Computed values

Rh4 Sn1 Zn3 in I4/mmm, tetragonal
functional: PET-MAD-S 1.6 (machine-learned potential)
volume of the conventional unit cell: 225.6 Å³
number of atoms in the cell: 16

Ag2 Sr3 in P4/mbm, tetragonal
functional: SCAN
volume of the conventional unit cell: 335.0 Å³
number of formula units Z: 2

Mo1 S1 Se1 in P3̄m1, trigonal
functional: r2SCAN+rVV10
volume of the conventional unit cell (Z = 4): 231.7 Å³

Ga1 Ti3 Zn2 in P4/mmm, tetragonal
functional: PET-OMat-S (machine-learned potential)
volume of the conventional unit cell: 93.70 Å³
number of formula units Z: 1

C3 Hf2 V1 in P2₁/m, monoclinic
functional: DFT (PBEsol)
volume of the conventional unit cell (12 atoms): 133.7 Å³

TiIr in Cmmm
functional: DFT (PBEsol)
volume of the conventional unit cell: 116.6 Å³
number of atoms in the cell: 8

Cs2HgTe in Fm-3m
functional: DFT (PBEsol)
volume of the conventional unit cell (Z = 4): 682.0 Å³

Cu1 Fe1 S1 Te1 in P3m1, trigonal
functional: r2SCAN meta-GGA
volume of the conventional unit cell (4 atoms): 87.04 Å³

Br6 Cs3 In1 in Fm3̄m, cubic
functional: DFT (PBEsol)
volume of the conventional unit cell: 1700 Å³
number of formula units Z: 4

Cd4SeTe3 in I-42m
functional: r2SCAN meta-GGA
volume of the conventional unit cell: 537.1 Å³
number of formula units Z: 2

Bi4 Sb2 Se9 in C2/m, monoclinic
functional: PET-MAD-S 1.6+D3(BJ) (machine-learned potential)
volume of the conventional unit cell: 860.9 Å³
number of formula units Z: 2

Au1 Cu1 In1 Pd1 in Pmmm, orthorhombic
functional: DFT (PBEsol)
volume of the conventional unit cell (Z = 1): 62.71 Å³
volume per atom: 15.68 Å³

B2 GdCd
functional: DFT (PBEsol)
volume of the conventional unit cell: 51.15 Å³
number of formula units Z: 1

Li3 N1 in P6/mmm, hexagonal
functional: vdW-DF-cx
volume of the conventional unit cell: 44.68 Å³
number of formula units Z: 1

CsKMg2SbAs in Imm2
functional: PET-MAD-S 1.6 (machine-learned potential)
volume of the conventional unit cell (24 atoms): 773.0 Å³

NbVN2 in P-6m2
functional: MACE-MPA-0 (machine-learned potential)
volume of the conventional unit cell: 39.46 Å³
number of formula units Z: 1
volume per atom: 9.865 Å³